Simulation summary

With r²SCAN, we obtain for Ba3Si4P6(0 0 1) [P21/m, no. 11] (top layer 2 P, then Ba, from the bulk band edges) a surface ionization energy of 4.38 eV.
Calculations on the (101) surface of RhSbO4 [I41md] (ending in O over RhO2, from the bulk band edges) with HSE yield a surface ionization energy of 7.63 eV.
Calculations on CaGe2O5(2 0 1) [Pbam, no. 55] with r²SCAN yield a surface ionization energy of 6.95 eV.
Calculations on Ba3Al2N4(0 1 1) [Pnna, no. 52] (top layer a half-occupied layer of N, then a half-occupied layer of Al, a half-occupied layer of N and Ba, from the bulk band edges) with HSE yield a surface ionization energy of 2.64 eV.
With HSE, we obtain for BaLaCuS3(1 0 1) [Pnma, no. 62] (top layer Cu, then S and S, from the bulk band edges) a surface ionization energy of 5.04 eV.
With r2SCAN+rVV10, we obtain for the (10-14) surface of Na4CdP2 [R-3m] (ending in Na (out of NaP) over P (out of NaP) and Na, from the bulk band edges) a surface ionization energy of 3.21 eV.
Calculations on the (100) surface of As2O5 [P41212] (ending in O over O and As, from the bulk band edges) with r²SCAN yield a surface ionization energy of 9.88 eV.
With r²SCAN, we obtain for a (1 0 1) slab of anglesite (lead(II) sulfate) (top layer Pb, then 2 O, from the bulk band edges) a surface ionization energy of 6.66 eV.
With HSEsol, we obtain for MgZn4S4Se(1 0 0) [Imm2, no. 44] (3.9 Å thick) a surface ionization energy of 6.64 eV.
With r2SCAN+rVV10, we obtain for Ba4Bi2O(1 1 0) [I4mm, no. 107] (top layer a half-occupied layer of Ba, then Ba2Bi2O, from the bulk band edges) a surface ionization energy of 2.30 eV.
Calculations on ordered Cd0.5Zn0.5O(1 1 0) [Pna21, no. 33] (top layer CdO, then CdO, from the bulk band edges) with r²SCAN yield a surface ionization energy of 5.57 eV.
With r2SCAN+U+rVV10, we obtain for the (112) surface of Sr2CuTeO6 [I4/m] a surface ionization energy of 6.56 eV.
With HSE, we obtain for Ca2BiFeO6(1 1 0) [C2/m, no. 12] (top layer a half-occupied layer of Bi, then O, from the bulk band edges) a surface ionization energy of 4.94 eV.
Calculations on Ge2Si5(1 0 0) [C2/m, no. 12] (d_slab = 15.7 Å, hydrogen termination) with HISS yield a surface ionization energy of 5.18 eV.
With GGA-PBEsol, we obtain for Fr2NiCl6(1 1 0) [Fm-3m, no. 225] (7.3 Å thick) a surface ionization energy of 6.62 eV.
Calculations on the (11-1) surface of ZnPdF5 [C2/c] (ending in Zn over 2 F, from the bulk band edges) with HSE yield a surface ionization energy of 9.41 eV.